DFT results

AlCo₄Mn₃ in I4/mmm; DFT (r2SCAN); heat capacity Cv at 50 K: 16.8 J/(mol K); heat capacity Cv at 100 K: 82.4 J/(mol K); heat capacity Cv at 200 K: 154.4 J/(mol K); heat capacity Cv at 298 K: 176.8 J/(mol K); heat capacity Cv at 600 K: 193.6 J/(mol K); heat capacity Cv at 1000 K: 197.6 J/(mol K)
Ti3Co3NiPtAl2 in Cm, -1.2% uniaxial strain along [010]; PBEsol+DMFT; Sommerfeld coefficient γ: 38.06 mJ/(mol K²)
GaV₂C MAX phase; PBEsol+DMFT; Sommerfeld coefficient γ: 6.616 mJ/(mol K²)
La2FeRuGe2 in P-4m2, 1 + 1 superlattice; PBEsol+DMFT; Sommerfeld coefficient γ: 17.742 mJ/(mol K²)
Rh₉CoMn₂ in P4/mmm; DFT (r2SCAN); energy above the hull (EAH): 20 meV per atom; cohesive energy (E_coh): 5.15 eV atom⁻¹; density of states at the Fermi energy: 0.98 per eV per atom; bare Sommerfeld coefficient: 27.8 mJ/(mol K²); calculated density: 11.19 g/cc
HfLa₃Sb₅ in P6₃/mcm; r²SCAN+rVV10; entropy of lattice vibrations at 50 K: 58.5 J/(mol K); entropy of lattice vibrations at 100 K: 162.0 J/(mol K); entropy of lattice vibrations at 200 K: 301.5 J/(mol K); entropy of lattice vibrations at 298 K: 387.9 J/(mol K); entropy of lattice vibrations at 600 K: 542.7 J/(mol K); entropy of lattice vibrations at 1000 K: 657.0 J/(mol K)
ZnAgF₃ in R3̄; DFT (r2SCAN); entropy of lattice vibrations at 50 K: 23.0 J/(mol K); entropy of lattice vibrations at 100 K: 57.5 J/(mol K); entropy of lattice vibrations at 200 K: 116.5 J/(mol K); entropy of lattice vibrations at 298 K: 159.0 J/(mol K); entropy of lattice vibrations at 600 K: 241.0 J/(mol K); entropy of lattice vibrations at 1000 K: 304.0 J/(mol K)
Ni₄Mn₄Fe in I4/mmm; PBEsol+DMFT (remark: not the ground state); Sommerfeld coefficient γ: 57.852 mJ/(mol K²)